1. low-temperature argyrodite Li6AsS5I: r2SCAN electron Fröhlich parameter αe 1.37, polaron binding energy for electrons 54 meV, electron effective mass including polaronic renormalisation 0.43 mₑ, hole Fröhlich coupling constant 2.88, binding energy of the hole polaron 116 meV, hole polaron effective mass 3.0 mₑ
2. Pb3Ga10GeO20 in C2/m: r2SCAN electron Fröhlich parameter αe 3.62, polaron binding energy for electrons 155 meV, electron effective mass including polaronic renormalisation 1.8 mₑ, hole Fröhlich coupling constant 8.61, averaged LO-phonon energy ELO 40 meV
3. Cd7MgO8 in P3m1: r2SCAN electron Fröhlich parameter αe 0.464, polaron binding energy for electrons 27 meV, electron effective mass including polaronic renormalisation 0.14 mₑ, hole Fröhlich coupling constant 1.52, binding energy of the hole polaron 88 meV
4. Na2GeS3 in P21/c: r2SCAN electron Fröhlich parameter αe 2.10, polaron binding energy for electrons 60 meV, electron effective mass including polaronic renormalisation 0.71 mₑ, hole Fröhlich coupling constant 3.13, binding energy of the hole polaron 90 meV, hole polaron effective mass 2.0 mₑ
5. Cs2TeO3 (cesium tellurite) in P321: r2SCAN+rVV10 and r2SCAN electron Fröhlich parameter αe 6.24, averaged LO-phonon energy ELO 24 meV
6. SnTiSr2O6 in C2/m: r2SCAN electron Fröhlich parameter αe 2.36, polaron binding energy for electrons 180 meV, hole Fröhlich coupling constant 3.81, binding energy of the hole polaron 297 meV
7. brownmillerite dicalcium aluminate: r2SCAN electron Fröhlich parameter αe 2.16, polaron binding energy for electrons 167 meV, electron effective mass including polaronic renormalisation 0.75 mₑ, hole Fröhlich coupling constant 4.16, binding energy of the hole polaron 335 meV, averaged LO-phonon energy ELO 75 meV
8. CaB2S4 in Cccm: r2SCAN electron Fröhlich parameter αe 1.29, polaron binding energy for electrons 52 meV, electron effective mass including polaronic renormalisation 0.75 mₑ, averaged LO-phonon energy ELO 40 meV
9. sulvanite Cu3VS4 in P-43m: r2SCAN electron Fröhlich parameter αe 0.173, polaron binding energy for electrons 8.2 meV, electron effective mass including polaronic renormalisation 2.0 mₑ, hole Fröhlich coupling constant 0.116, binding energy of the hole polaron 5.5 meV, hole polaron effective mass 0.86 mₑ
10. beta-sodium gallate: r2SCAN electron Fröhlich parameter αe 1.60, polaron binding energy for electrons 110 meV, electron effective mass including polaronic renormalisation 0.50 mₑ, hole Fröhlich coupling constant 4.37, binding energy of the hole polaron 315 meV, hole polaron effective mass 9.5 mₑ
11. VOF3 (vanadium(V) oxyfluoride) in P21/c: r2SCAN+rVV10 and r2SCAN electron Fröhlich parameter αe 13.5, averaged LO-phonon energy ELO 51 meV
12. rhombohedral potassium niobate in R3m: r2SCAN electron Fröhlich parameter αe 2.28, polaron binding energy for electrons 208 meV, hole Fröhlich coupling constant 3.48, binding energy of the hole polaron 323 meV